Calculated properties

At the r2SCAN level, SrUO4 (Pbcm) (at 300 K) shows a percentage ratio of third-order to harmonic forces under classical thermal sampling of 15, a four-phonon scattering as a percentage of all scattering of heat-carrying phonons of 16 and a coherences' conductivity κ$_{C}$ as a percentage of total lattice thermal conductivity of 22.
At the r2SCAN+rVV10 level, a-Te-Sn-Ge (15 at.% Sn and 14 at.% Ge, balance Te) (remark: a learned potential made the glass; this method failed its lab check; its conductivities tend to be low) shows a k$_{AF}$ (T = 100 K) of 0.137 W/m·K, a k$_{AF}$ (T = 150 K) of 0.142 W/m·K, a k$_{AF}$ (T = 200 K) of 0.144 W/m·K, a k$_{AF}$ (T = 250 K) of 0.145 W/m·K, a k$_{AF}$ (T = 400 K) of 0.146 W/m·K and a k$_{AF}$ (T = 500 K) of 0.146 W/m·K.
At the HSE06 level, interstitial Ti in amorphous ZrO2 (remark: this method failed its lab check; a learned potential made the glass; the carrier often lies away from the defect) shows a σ of ε(+2/0) − E$_{VBM}$ over sites of 0.21 eV.
According to r2SCAN + SOC, Sr$_{5}$AgO$_{6}$ (No. 12) has a m$_{orb}$(Ag) for M ∥ b of 0.028 Bohr magnetons and a local orbital moment on Ag with [0.98 0 1] as the spin quantisation axis of 0.028 Bohr magnetons.
At the PBEsol+D3(BJ) level, Cd$_{2}$Sn$_{2}$SiO$_{8}$ (No. 12) shows a volume of 13 A^3/atom.
According to r2SCAN+D3(BJ), Si$_{2}$Te$_{2}$I (No. 2) has a formation energy from the elements of -0.2 eV atom⁻¹.
At the MACE-MPA-0 (machine-learned potential) level, LaMnTiSn$_{2}$ (No. 119) (remark: without LO-TO splitting) shows a maximum zone-center phonon frequency (no LO-TO splitting) of 219 cm⁻¹.
According to r2SCAN, RuSbO4 (P2_1/c, #14) has an n-type DOS effective mass of 5.9 m_e, a CB effective density of states at 300 K of 3.6e+20 per cm³, a separation between the lowest conduction band and the next one of the same spin of 0.00 eV, a m$_{h}$ of 5.0 m_e, a hole DOS effective mass of 8.1 m_e and a 300 K effective density of valence-band states N$_{V}$ of 5.8e+20 per cm³.
According to PBEsol, Nb2GaP (R-3m) (on the lattice of Zr2GaP) has a lowest zone-centre optic mode frequency (negative when imaginary) of 133.3 cm⁻¹, a phonon-limited basal-plane resistivity at 300 K of 72.12 μΩ cm, a ρ$_{c}$ (phonon-limited, 300 K) of 66.99 μΩ cm, a λ$_{e}$-ph of 1.132 and a conduction-electron mean free path at 300 K of 1.906 nm.
At the r2SCAN level, Ti2Co3Pt3 (Pmmm) shows a m(Ti) of -0.52 Bohr magnetons.
At the r2SCAN+rVV10 shifted to the HSE06 gap level, BaCu$_{2}$HfSe$_{4}$ (No. 23) shows a zero-frequency electronic refractive index of 2.58, an optical permittivity ε$_{opt}$ of 6.65, a n(589 nm) of 2.89, a static electronic birefringence of 0.033, a Δn(589 nm) of 0.141 and a direct absorption onset at α = 1 μm⁻¹ of 2.25 eV.
At the r2SCAN level, Ca3Al3Ge2NbO14 (P321) (on the lattice of Ca3Al3Si2NbO14) shows a ⟨d$_{NN}$⟩ of 1.840 Å and an average Ge-site bond length (4 nearest neighbors) of 1.750 Å.
At the r2SCAN level, Ni$_{2}$CuAl$_{4}$ (No. 139) shows a D$_{calc}$ of 5.093 g/cm³, a ⟨d$_{NN}$⟩ of 2.482 Å, a unit-cell edge length a of 5.756 Å, a unit cell dimension c of 5.684 Å and an average Al-site bond length (12 nearest neighbors) of 2.674 Å.
According to r2SCAN + SOC, conduction-band electrons in Sr$_{3}$CrN$_{3}$ (No. 176) (remark: The undoped crystal's own electrons and holes change the coefficient by 10 μV/K or more up to 10²⁰ per cm³ at 300 K, up to 10²¹ at 600 K and up to 10²¹ at 900 K, and the second set's often at heavier doping and lower temperature too. Those values, of which some even have their sign reversed, hang on the overlap, and on giving electrons and holes the same relaxation time. r2SCAN can close a real gap. HSE06 gives these bands no gap) has a maximum PF/τ at 300 K of 0.090 ×10¹⁰ W/(m K² s), a maximum PF/τ at 600 K of 0.15 ×10¹⁰ W/(m K² s) and a maximum PF/τ at 900 K of 0.20 ×10¹⁰ W/(m K² s).
At the HSE12s level, the (110) surface of CaMgYZn (P4mm) (7.6 Å film) shows an average DOS within approximately ±0.2 eV of the Fermi level of 0.781 states/eV per atom.
According to r2SCAN, Y$_{2}$Cu$_{4}$Ga$_{3}$Si (No. 115) has an Y 4d projected DOS at the Fermi level (states/eV per Y atom) of 0.75, a Cu 3d projected DOS at the Fermi level (states/eV per Cu atom) of 0.12, a Ga 4s projected DOS at the Fermi level (states/eV per Ga atom) of 0.046, a Ga 4p projected DOS at the Fermi level (states/eV per Ga atom) of 0.43 and a Si 3p projected DOS at the Fermi level (states/eV per Si atom) of 0.24.